Computed values

crystal  space group  functional  result
TlIn2GaCl6  R3, No. 146  r2SCAN+rVV10  d_NN(In–Cl) 2.52 Å; d_NN(Ga–Cl) 3.01 Å; d_NN(Tl–Cl) 3.16 Å
LaAg2ZnF8  P-1, No. 2  r²SCAN  d_NN(Zn–F) 1.95 Å; d_NN(Ag–F) 2.18 Å; d_NN(La–F) 2.38 Å
Cu2GaSe2S  Cc, No. 9  r²SCAN  d_NN(Cu–S) 2.25 Å; d_NN(Ga–S) 2.28 Å; d_NN(Cu–Se) 2.37 Å
Sr12Ag6Al  Im-3, No. 204  r²SCAN  closest Ag–Ag contact distance 2.77 Å; d_NN(Sr–Ag) 3.18 Å; d_NN(Sr–Al) 3.88 Å
MgIr3P2  C2/m, No. 12  r²SCAN  d_NN(Ir–P) 2.22 Å; d_NN(Mg–Ir) 2.74 Å
Fe2NiRh  I4/mmm, No. 139  r²SCAN  d_NN(Fe–Ni) 2.56 Å; d_NN(Fe–Rh) 2.56 Å
ZrCuP  P-6m2, No. 187  r²SCAN  d_NN(Cu–P) 2.19 Å; d_NN(Zr–Cu) 2.85 Å
V3Ga2C  P4132, No. 213  r²SCAN  d_NN(V–C) 2.06 Å; closest Ga–Ga contact distance 2.45 Å
MnIn2Ti2S6  C2/m, No. 12  r²SCAN  d_NN(Ti–S) 2.45 Å; d_NN(Mn–S) 2.52 Å; d_NN(In–S) 2.99 Å
BaSr3  R-3m  r²SCAN  d_NN(Ba–Sr) 4.22 Å; closest Sr–Sr contact distance 4.22 Å
La5CoSn  P4/mmm, No. 123  r²SCAN  d_NN(La–Co) 3.01 Å; closest La–La contact distance 3.28 Å; d_NN(La–Sn) 3.56 Å
PtBe12  I4/mmm  r²SCAN  closest Be–Be contact distance 2.09 Å; d_NN(Pt–Be) 2.52 Å